First-principles data

Compound  Space group  Case  Theory  Result
Al2 Cr1 Ni3  Cmmm  spins up-up-down  OFR2  calculated band gap 0.00 eV
Pt8Ga2As  P4/mmm  -  DFT-r2SCAN  maximum ρλ over the transport axes 24.1 ×10⁻¹⁶ Ω m²
alpha-PtO2  P-3m1  negative charge carriers (e⁻)  r2SCAN with spin–orbit coupling  Seebeck coefficient at 900 K and a carrier concentration of 1e+18 cm⁻³ -816 μV K⁻¹; Seebeck coefficient at 900 K and a carrier concentration of 1e+19 cm⁻³ -618 μV K⁻¹; Seebeck coefficient at 900 K and a carrier concentration of 1e+20 cm⁻³ -421 μV K⁻¹; Seebeck coefficient at 900 K and a carrier concentration of 1e+21 cm⁻³ -232 μV K⁻¹
ordered Ta0.5Nb0.5As0.5P0.5  Cm  1 + 1 superlattice  AM05  volume per atom 16.3 Å^3/atom